CaSc4Ir5 [P4/mmm]; r²SCAN; plasma frequency 5.20 eV; root-mean-square Fermi velocity 8.75 ×10⁵ m/s; ρ_0 × λ 16.6 ×10⁻¹⁶ Ω m²; minimum unscreened plasma frequency 4.94 eV; maximum plasma energy ħω_p 5.33 eV; ρλ along the most favorable axis 16.1 ×10⁻¹⁶ Ω m²
MgHf4InN2 [P-6m2, #187]; r²SCAN; plasma frequency 3.09 eV; root-mean-square Fermi velocity 3.76 ×10⁵ m/s; ρ_0 × λ 21.3 ×10⁻¹⁶ Ω m²; minimum unscreened plasma frequency 2.81 eV; maximum plasma energy ħω_p 3.22 eV; ρλ along the most favorable axis 20.3 ×10⁻¹⁶ Ω m²
CeMg2Rh3 [P-3m1, #164]; r²SCAN; plasma frequency 3.87 eV; root-mean-square Fermi velocity 5.49 ×10⁵ m/s; ρ_0 × λ 18.4 ×10⁻¹⁶ Ω m²; minimum unscreened plasma frequency 3.82 eV; maximum plasma energy ħω_p 3.95 eV; ρλ along the most favorable axis 17.5 ×10⁻¹⁶ Ω m²
HfTi2Ru [P4/mmm, #123]; r²SCAN; plasma frequency 4.41 eV; root-mean-square Fermi velocity 3.73 ×10⁵ m/s; ρ_0 × λ 9.84 ×10⁻¹⁶ Ω m²; minimum unscreened plasma frequency 3.65 eV; maximum plasma energy ħω_p 4.75 eV; ρλ along the most favorable axis 8.53 ×10⁻¹⁶ Ω m²
CaAg2ZnIn [Imm2]; r²SCAN; plasma frequency 5.99 eV; root-mean-square Fermi velocity 8.75 ×10⁵ m/s; ρ_0 × λ 12.6 ×10⁻¹⁶ Ω m²; minimum unscreened plasma frequency 5.86 eV; maximum plasma energy ħω_p 6.17 eV; ρλ along the most favorable axis 11.7 ×10⁻¹⁶ Ω m²
Mg3Ga [I4/mmm, #139]; r²SCAN; plasma frequency 7.90 eV; root-mean-square Fermi velocity 11.4 ×10⁵ m/s; ρ_0 × λ 9.31 ×10⁻¹⁶ Ω m²; minimum unscreened plasma frequency 7.80 eV; maximum plasma energy ħω_p 8.10 eV; ρλ along the most favorable axis 9.09 ×10⁻¹⁶ Ω m²
LiMgPtSb [F-43m]; r²SCAN; plasma frequency 2.56 eV; root-mean-square Fermi velocity 6.94 ×10⁵ m/s; ρ_0 × λ 56.5 ×10⁻¹⁶ Ω m²
PuPt2GeH [Cmcm, #63]; r²SCAN; plasma frequency 2.53 eV; root-mean-square Fermi velocity 3.16 ×10⁵ m/s; ρ_0 × λ 25.4 ×10⁻¹⁶ Ω m²; minimum unscreened plasma frequency 1.75 eV; maximum plasma energy ħω_p 3.33 eV; ρλ along the most favorable axis 14.7 ×10⁻¹⁶ Ω m²
HfOsGe [P-62m, #189]; r²SCAN; plasma frequency 4.16 eV; root-mean-square Fermi velocity 5.30 ×10⁵ m/s; ρ_0 × λ 16.2 ×10⁻¹⁶ Ω m²; minimum unscreened plasma frequency 2.32 eV; maximum plasma energy ħω_p 6.41 eV; ρλ along the most favorable axis 7.44 ×10⁻¹⁶ Ω m²
CrFeP2 [Pmc21, #26]; r²SCAN; plasma frequency 1.24 eV; root-mean-square Fermi velocity 2.29 ×10⁵ m/s; ρ_0 × λ 77.2 ×10⁻¹⁶ Ω m²; minimum unscreened plasma frequency 0.46 eV; maximum plasma energy ħω_p 1.61 eV; ρλ along the most favorable axis 48.4 ×10⁻¹⁶ Ω m²
La4Pt3Ag [Pmm2]; r²SCAN; plasma frequency 4.47 eV; root-mean-square Fermi velocity 5.06 ×10⁵ m/s; ρ_0 × λ 13.1 ×10⁻¹⁶ Ω m²; minimum unscreened plasma frequency 3.56 eV; maximum plasma energy ħω_p 5.30 eV; ρλ along the most favorable axis 9.41 ×10⁻¹⁶ Ω m²
Pd4SnAs [Pnma, #62]; r²SCAN; plasma frequency 3.64 eV; root-mean-square Fermi velocity 5.44 ×10⁵ m/s; ρ_0 × λ 21.5 ×10⁻¹⁶ Ω m²; minimum unscreened plasma frequency 3.45 eV; maximum plasma energy ħω_p 3.89 eV; ρλ along the most favorable axis 19.0 ×10⁻¹⁶ Ω m²
PtHg2 [P4/mmm]; r²SCAN; plasma frequency 6.48 eV; root-mean-square Fermi velocity 11.1 ×10⁵ m/s; ρ_0 × λ 13.4 ×10⁻¹⁶ Ω m²; minimum unscreened plasma frequency 5.58 eV; maximum plasma energy ħω_p 6.88 eV; ρλ along the most favorable axis 12.0 ×10⁻¹⁶ Ω m²
CaTiPt2 [P4/mmm, #123]; r²SCAN; plasma frequency 4.71 eV; root-mean-square Fermi velocity 4.86 ×10⁵ m/s; ρ_0 × λ 12.2 ×10⁻¹⁶ Ω m²; minimum unscreened plasma frequency 3.35 eV; maximum plasma energy ħω_p 5.26 eV; ρλ along the most favorable axis 10.7 ×10⁻¹⁶ Ω m²
ScAl3 [P63/mmc, #194]; r²SCAN; plasma frequency 5.04 eV; root-mean-square Fermi velocity 6.32 ×10⁵ m/s; ρ_0 × λ 12.8 ×10⁻¹⁶ Ω m²; minimum unscreened plasma frequency 5.03 eV; maximum plasma energy ħω_p 5.07 eV; ρλ along the most favorable axis 12.3 ×10⁻¹⁶ Ω m²
PaHTeBr [R3m, #160]; r2SCAN+rVV10; plasma frequency 0.64 eV; root-mean-square Fermi velocity 0.83 ×10⁵ m/s; ρ_0 × λ 130 ×10⁻¹⁶ Ω m²; minimum unscreened plasma frequency 0.28 eV; maximum plasma energy ħω_p 0.76 eV; ρλ along the most favorable axis 104 ×10⁻¹⁶ Ω m²
LaRhAl6 [P4/mmm]; r²SCAN; plasma frequency 4.51 eV; root-mean-square Fermi velocity 7.40 ×10⁵ m/s; ρ_0 × λ 18.4 ×10⁻¹⁶ Ω m²; minimum unscreened plasma frequency 3.85 eV; maximum plasma energy ħω_p 4.81 eV; ρλ along the most favorable axis 16.1 ×10⁻¹⁶ Ω m²
Ce3ON2 [Immm]; r²SCAN; plasma frequency 3.31 eV; root-mean-square Fermi velocity 4.24 ×10⁵ m/s; ρ_0 × λ 21.9 ×10⁻¹⁶ Ω m²; minimum unscreened plasma frequency 3.00 eV; maximum plasma energy ħω_p 3.77 eV; ρλ along the most favorable axis 17.3 ×10⁻¹⁶ Ω m²
YNiCuIn [F-43m, #216]; r²SCAN; plasma frequency 4.83 eV; root-mean-square Fermi velocity 4.95 ×10⁵ m/s; ρ_0 × λ 10.9 ×10⁻¹⁶ Ω m²
Ti2FeNiRh2Al2 [P-4m2, #115]; r²SCAN; plasma frequency 3.53 eV; root-mean-square Fermi velocity 3.72 ×10⁵ m/s; ρ_0 × λ 15.1 ×10⁻¹⁶ Ω m²; minimum unscreened plasma frequency 2.84 eV; maximum plasma energy ħω_p 3.83 eV; ρλ along the most favorable axis 12.5 ×10⁻¹⁶ Ω m²
ThOs2Ge2 [I4/mmm, #139]; r²SCAN; plasma frequency 4.17 eV; root-mean-square Fermi velocity 4.93 ×10⁵ m/s; ρ_0 × λ 15.2 ×10⁻¹⁶ Ω m²; minimum unscreened plasma frequency 3.19 eV; maximum plasma energy ħω_p 5.64 eV; ρλ along the most favorable axis 8.99 ×10⁻¹⁶ Ω m²
Ca2CoRh2 [Immm]; r²SCAN; plasma frequency 3.70 eV; root-mean-square Fermi velocity 4.82 ×10⁵ m/s; ρ_0 × λ 18.7 ×10⁻¹⁶ Ω m²; minimum unscreened plasma frequency 1.42 eV; maximum plasma energy ħω_p 4.86 eV; ρλ along the most favorable axis 11.3 ×10⁻¹⁶ Ω m²
YFe2Co2 [I4/mmm, #139]; r²SCAN; plasma frequency 4.27 eV; root-mean-square Fermi velocity 4.30 ×10⁵ m/s; ρ_0 × λ 13.7 ×10⁻¹⁶ Ω m²; minimum unscreened plasma frequency 4.16 eV; maximum plasma energy ħω_p 4.48 eV; ρλ along the most favorable axis 12.6 ×10⁻¹⁶ Ω m²
Sr2Pt5Si3 [Ibam]; r²SCAN; plasma frequency 3.23 eV; root-mean-square Fermi velocity 4.64 ×10⁵ m/s; ρ_0 × λ 23.5 ×10⁻¹⁶ Ω m²; minimum unscreened plasma frequency 2.06 eV; maximum plasma energy ħω_p 4.38 eV; ρλ along the most favorable axis 13.7 ×10⁻¹⁶ Ω m²
Ta4MoC4 [I4/m, #87]; r²SCAN; plasma frequency 3.97 eV; root-mean-square Fermi velocity 5.42 ×10⁵ m/s; ρ_0 × λ 18.4 ×10⁻¹⁶ Ω m²; minimum unscreened plasma frequency 3.32 eV; maximum plasma energy ħω_p 4.25 eV; ρλ along the most favorable axis 15.8 ×10⁻¹⁶ Ω m²
Ti2InN [R-3m, #166]; r²SCAN; plasma frequency 3.37 eV; root-mean-square Fermi velocity 3.22 ×10⁵ m/s; ρ_0 × λ 16.7 ×10⁻¹⁶ Ω m²; minimum unscreened plasma frequency 3.26 eV; maximum plasma energy ħω_p 3.58 eV; ρλ along the most favorable axis 14.5 ×10⁻¹⁶ Ω m²
Ca2Ag3Ga [Cm, #8]; r²SCAN; plasma frequency 3.74 eV; root-mean-square Fermi velocity 4.62 ×10⁵ m/s; ρ_0 × λ 17.9 ×10⁻¹⁶ Ω m²; minimum unscreened plasma frequency 2.79 eV; maximum plasma energy ħω_p 4.30 eV; ρλ along the most favorable axis 14.1 ×10⁻¹⁶ Ω m²
Ba3Cu2Ga2 [C2/m, #12]; r²SCAN; plasma frequency 2.10 eV; root-mean-square Fermi velocity 2.77 ×10⁵ m/s; ρ_0 × λ 35.7 ×10⁻¹⁶ Ω m²; minimum unscreened plasma frequency 1.75 eV; maximum plasma energy ħω_p 2.54 eV; ρλ along the most favorable axis 26.7 ×10⁻¹⁶ Ω m²
Ni2NbGa [P63/mmc, #194]; r²SCAN; plasma frequency 2.55 eV; root-mean-square Fermi velocity 2.47 ×10⁵ m/s; ρ_0 × λ 21.8 ×10⁻¹⁶ Ω m²; minimum unscreened plasma frequency 2.02 eV; maximum plasma energy ħω_p 2.77 eV; ρλ along the most favorable axis 19.5 ×10⁻¹⁶ Ω m²
Sr7Ag2Au2 [Imm2, #44]; r²SCAN; plasma frequency 2.55 eV; root-mean-square Fermi velocity 3.88 ×10⁵ m/s; ρ_0 × λ 31.4 ×10⁻¹⁶ Ω m²; minimum unscreened plasma frequency 2.40 eV; maximum plasma energy ħω_p 2.64 eV; ρλ along the most favorable axis 28.8 ×10⁻¹⁶ Ω m²
Cu5ZnAl [Cmcm, #63]; r²SCAN; plasma frequency 6.52 eV; root-mean-square Fermi velocity 8.63 ×10⁵ m/s; ρ_0 × λ 10.3 ×10⁻¹⁶ Ω m²; minimum unscreened plasma frequency 6.41 eV; maximum plasma energy ħω_p 6.61 eV; ρλ along the most favorable axis 10.0 ×10⁻¹⁶ Ω m²
Ca4Ir3 [C2/c, #15]; r²SCAN; plasma frequency 2.17 eV; root-mean-square Fermi velocity 3.01 ×10⁵ m/s; ρ_0 × λ 34.3 ×10⁻¹⁶ Ω m²; minimum unscreened plasma frequency 1.80 eV; maximum plasma energy ħω_p 2.60 eV; ρλ along the most favorable axis 24.0 ×10⁻¹⁶ Ω m²